1. orthorhombic Hf2NiB2 (Cmmm): r²SCAN Vzz(Hf) -6.85 ×10²¹ V/m², (Vxx − Vyy)/Vzz at the Hf site 0.01, magnitude of e²qQ/h at the Hf site 558 MHz, highest NQR transition frequency for Hf 120 MHz, Vzz(Ni) -2.68 ×10²¹ V/m², (Vxx − Vyy)/Vzz at the Ni site 0.20
2. BaNi2Sn (R-3m): r²SCAN Vzz(Ba) -16.2 ×10²¹ V/m², (Vxx − Vyy)/Vzz at the Ba site 0.00, magnitude of e²qQ/h at the Ba site 92.7 MHz, highest NQR transition frequency for Ba 46.3 MHz, Vzz(Ni) 3.70 ×10²¹ V/m², (Vxx − Vyy)/Vzz at the Ni site 0.00
3. orthorhombic Hf6CuC4 (Cmcm): r²SCAN Vzz(Cu) -4.90 ×10²¹ V/m², (Vxx − Vyy)/Vzz at the Cu site 0.38, magnitude of e²qQ/h at the Cu site 26.1 MHz, highest NQR transition frequency for Cu 13.3 MHz
4. C2H6AlCl3Se (Pbcm): r2SCAN+rVV10 Vzz(Se) -36.6 ×10²¹ V/m², (Vxx − Vyy)/Vzz at the Se site 0.59
5. tetragonal La2MgPd2 (P4/mbm): r²SCAN Vzz(La) -3.88 ×10²¹ V/m², (Vxx − Vyy)/Vzz at the La site 0.08, magnitude of e²qQ/h at the La site 19.3 MHz, highest NQR transition frequency for La 4.14 MHz, Vzz(Mg) 0.55 ×10²¹ V/m², (Vxx − Vyy)/Vzz at the Mg site 0.00
6. LiTlY2S4 (Cmcm): r²SCAN Vzz(Li) -0.048 ×10²¹ V/m², (Vxx − Vyy)/Vzz at the Li site 0.15, magnitude of e²qQ/h at the Li site 0.046 MHz, highest NQR transition frequency for Li 0.023 MHz, Vzz(Tl) 10.3 ×10²¹ V/m², (Vxx − Vyy)/Vzz at the Tl site 0.36
7. monoclinic HgMn(SeO4)2 (C2/m): r2SCAN+U Vzz(Mn) -2.43 ×10²¹ V/m², (Vxx − Vyy)/Vzz at the Mn site 0.34, magnitude of e²qQ/h at the Mn site 19.4 MHz, highest NQR transition frequency for Mn 5.70 MHz, Vzz(Se) 1.43 ×10²¹ V/m², (Vxx − Vyy)/Vzz at the Se site 0.93
8. rhombohedral Y2Pd2Zn15 (R-3m): r²SCAN Vzz(Y) -1.78 ×10²¹ V/m², (Vxx − Vyy)/Vzz at the Y site 0.00, Vzz(Pd) 2.81 ×10²¹ V/m², (Vxx − Vyy)/Vzz at the Pd site 0.00, magnitude of e²qQ/h at the Pd site 44.9 MHz, highest NQR transition frequency for Pd 13.5 MHz
9. Ba2PdAuP2 (P-6m2): r2SCAN+rVV10 Vzz(Ba) -7.90 ×10²¹ V/m², (Vxx − Vyy)/Vzz at the Ba site 0.00, magnitude of e²qQ/h at the Ba site 45.1 MHz, highest NQR transition frequency for Ba 22.5 MHz
10. orthorhombic vanadium dioxyfluoride (P212121): r²SCAN Vzz(V) 7.32 ×10²¹ V/m², (Vxx − Vyy)/Vzz at the V site 0.69, magnitude of e²qQ/h at the V site 9.21 MHz, highest NQR transition frequency for V 1.87 MHz, Vzz(F) 8.27 ×10²¹ V/m², (Vxx − Vyy)/Vzz at the F site 0.06
11. tetragonal CoRh2Pt9 (P4/mmm): r²SCAN Vzz(Co) -2.32 ×10²¹ V/m², (Vxx − Vyy)/Vzz at the Co site 0.00, magnitude of e²qQ/h at the Co site 23.6 MHz, highest NQR transition frequency for Co 5.06 MHz
12. tetragonal Hf4Ni4Si7 (I4/mmm): r²SCAN Vzz(Ni) -1.87 ×10²¹ V/m², (Vxx − Vyy)/Vzz at the Ni site 0.91, magnitude of e²qQ/h at the Ni site 7.34 MHz, highest NQR transition frequency for Ni 4.14 MHz
13. tetragonal EuRu2Ge2 (I4/mmm): r²SCAN Vzz(Eu) -18.3 ×10²¹ V/m², (Vxx − Vyy)/Vzz at the Eu site 0.00, magnitude of e²qQ/h at the Eu site 399 MHz, highest NQR transition frequency for Eu 120 MHz, Vzz(Ru) 5.99 ×10²¹ V/m², (Vxx − Vyy)/Vzz at the Ru site 0.00
14. monoclinic SrLaCrSnO6 (Pc): r2SCAN+U Vzz(Sr) -4.86 ×10²¹ V/m², (Vxx − Vyy)/Vzz at the Sr site 0.44, magnitude of e²qQ/h at the Sr site 35.8 MHz, highest NQR transition frequency for Sr 5.87 MHz, Vzz(La) -10.9 ×10²¹ V/m², (Vxx − Vyy)/Vzz at the La site 0.33
15. monoclinic AgPdMoO5 (C2/c): r²SCAN Vzz(Ag) -8.69 ×10²¹ V/m², (Vxx − Vyy)/Vzz at the Ag site 0.03, Vzz(Mo) 1.80 ×10²¹ V/m², (Vxx − Vyy)/Vzz at the Mo site 0.96, magnitude of e²qQ/h at the Mo site 0.958 MHz, highest NQR transition frequency for Mo 0.255 MHz
16. rhombohedral La7CuBr12 (R-3): r2SCAN+rVV10 Vzz(Cu) 1.89 ×10²¹ V/m², (Vxx − Vyy)/Vzz at the Cu site 0.00, magnitude of e²qQ/h at the Cu site 10.1 MHz, highest NQR transition frequency for Cu 5.04 MHz